Calculated properties

Task: estimate the DFT-r2SCAN result for CuS (R-3m).
Answer: unit cell volume (hexagonal axes) 215.8 Å³ and number of formula units Z 6

Task: estimate the PET-OMat-S (machine-learned potential) result for NaCaLaBr6 (P3).
Answer: conventional cell volume 259.3 Å³ and number of formula units Z 1